Formula, Symmetry, System, Functional, Result
VZn8, I4/mmm, -, DFT-r2SCAN, Vzz(V) 1.87 ×10²¹ V/m²; η of the EFG at V 0.00; V quadrupolar coupling magnitude 2.35 MHz; highest ν_NQR(V) 0.504 MHz
ZnInGaTeSe3, P1, p-type carriers, r2SCAN + SOC, thermoelectric power (TEP) at 600 K with doping of 1e+18 per cubic centimetre 589 μV K⁻¹; thermoelectric power (TEP) at 600 K with doping of 1e+19 per cubic centimetre 393 μV K⁻¹; thermoelectric power (TEP) at 600 K with doping of 1e+20 per cubic centimetre 219 μV K⁻¹; thermoelectric power (TEP) at 600 K with doping of 1e+21 per cubic centimetre 100 μV K⁻¹
alpha-FeSO4, Cmcm, at 600 K, r2SCAN+U, Λ_median of heat-carrying phonons 6.3 nm; median group speed of heat-conducting phonon modes 2.9 km/s; median lifetime of the phonons responsible for heat conduction 2.1 ps
Au3NbTe4, P-43m, -, r2SCAN+rVV10 and r2SCAN, hole Fröhlich coupling constant 0.173; polaron binding energy Ep (holes) 1.9 meV; polaron-renormalised hole mass 0.44 m_0; average longitudinal optical (LO) phonon energy 11 meV